Calculated properties

With LDA, we obtain for ZnSnP$_2$ in P-4m2 a cell volume (4 atoms) of 86.51 Å³ and a volume per atom of 21.63 Å³.
With PBEsol+D3(BJ), we obtain for LiBeAs in P6$_3$mc a unit-cell volume of 76.09 Å³ and a number of atoms in the cell of 6.
With WC, we obtain for cubic CdSe in F-43m a unit cell volume of 224.6 Å³ and a number of atoms in the cell of 8.
With r²SCAN+U, we obtain for Li$_4$CrOsO$_6$ in C2 a conventional cell volume (24 atoms) of 211.4 Å³ and a volume per atom of 8.810 Å³.
Calculations on Sr2MnWO6 in P2_1/c with HSE06 (remark: not the ground state) yield a unit cell volume of 258.3 Å³, a number of formula units Z of 2 and a volume per atom of 12.91 Å³.
With r2SCAN, we obtain for KTa(PO$_4$)$_2$ in C2/m a volume of the conventional unit cell of 370.1 Å³ and a number of formula units Z of 2.
With r²SCAN+rVV10, we obtain for C14H15NO4 in C2/c a cell volume of 1210 Å³ and a number of formula units Z of 4.
Calculations on SiP in R3m with CHGNet 0.3.0+D3(BJ) (machine-learned potential) (remark: doubtful: it relaxed to a cell whose proportions differ from the given one's by over 8%) yield a conventional cell volume (hexagonal axes, 12 atoms) of 237.4 Å³.